When PbCd5S6 (R3) is calculated with DFT-r2SCAN, the unit cell volume (hexagonal axes, 36 atoms) is 962.6 Å³.

When SrCaZr2O6 (P4/mmm, #123) is calculated with DFT-PBE, the unit-cell volume (10 atoms) is 143.4 Å³.

We ran r2SCAN+D3 on EuTe (P63/mmc, #194) and found that its unit cell volume is 140.8 Å³ and its number of formula units Z is 2.

When Nb5C6 (P63/mcm, #193) is calculated with PET-OMat-S (machine-learned potential), the cell volume V is 268.1 Å³, the number of atoms in the cell is 22 and the volume per atom is 12.19 Å³.

We ran AM05 on Hf2SnBi3 (P-4m2, #115) and found that its cell volume (6 atoms) is 150.6 Å³.

When In2Ga2SbP3 (Cmm2) is calculated with MACE-MPA-0+D3(BJ) (machine-learned potential), the conventional cell volume is 400.0 Å³, the number of formula units Z is 2 and the volume per atom is 25.00 Å³.

We ran DFT-PBEsol on tetragonal perovskite KNbO3 and found that its cell volume V (Z = 1) is 64.08 Å³.

We ran DFT-r2SCAN on NbMoPtAl5 (Pmm2) and found that its volume of the conventional unit cell (Z = 1) is 122.4 Å³.

We ran PBE+U on Ni2CrP2O9 (Iba2, #45) and found that its volume of the unit cell is 717.9 Å³ and its number of formula units Z is 4.

When BiPb2NbO6 (Pmm2, #25) is calculated with MS2, the unit cell volume (Z = 1) is 167.7 Å³ and the volume per atom is 16.77 Å³.

When CsTbBeSe3 (Cmcm, #63) is calculated with DFT-r2SCAN, the volume of the unit cell (Z = 4) is 709.0 Å³.

We ran DFT-r2SCAN on MgZnCl4 (Pc, #7) and found that its unit cell volume is 320.2 Å³ and its number of formula units Z is 2.

When Li3CoAs2O8 (P21/c, #14) is calculated with PBE+U, the unit cell volume is 310.5 Å³, the number of formula units Z is 2 and the volume per atom is 11.09 Å³.

When V12Zn3Ge (Pmmm, #47) is calculated with DFT-r2SCAN, the cell volume V (16 atoms) is 219.8 Å³.

We ran DFT-r2SCAN on K3SiTe3 (C2/m, #12) and found that its volume of the unit cell (28 atoms) is 1056 Å³.

When PtF4 (Fdd2, #43) is calculated with DFT-PBEsol, the unit cell volume (Z = 8) is 513.9 Å³ and the volume per atom is 12.85 Å³.